Calculated properties

DFT-HSE06 predicts that γ-MnP4(110) (outermost layer a half-occupied layer of P, subsurface P and MnP, from the bulk band edges) has a CBM depth below vacuum of 3.8 eV.

DFT-HSE06 predicts that the (010) facet of anorpiment (As2S3) (outermost layer S, subsurface S and As, from the bulk band edges) has a CBM depth below vacuum of 3.8 eV.

DFT-HSE06 gives tetragonal Sr2Ca2P2O(101) (I4/mmm, tetragonal) (outermost layer Sr, subsurface P, from the bulk band edges) a CBM depth below vacuum of 1.0 eV.

DFT-r2SCAN gives rhombohedral Mg2InTaO6(11-20) (R3, rhombohedral) (outermost layer O, subsurface 2 O, from the bulk band edges) a CBM depth below vacuum of 2.8 eV.

DFT-r2SCAN predicts that the (110) surface of NaSbF6 (Fm-3m) (ending in 2 F over NaSbF2, from the bulk band edges) has a CBM depth below vacuum of 4.3 eV.

DFT-r2SCAN predicts that 2H-AuAlO2(10-11) (outermost layer O, subsurface Au (out of AuO) and Al, from the bulk band edges) has a CBM depth below vacuum of 4.7 eV.

DFT-r2SCAN gives orthorhombic SrMgF4(110) (Cmc21, orthorhombic) (outermost layer F, subsurface Sr, from the bulk band edges) a CBM depth below vacuum of 0.1 eV.

r2SCAN+U predicts that orthorhombic Li2CoSiO4(210) (Pna21, orthorhombic) (outermost layer 2 Li, subsurface 2 O, from the bulk band edges) has a CBM depth below vacuum of 1.3 eV.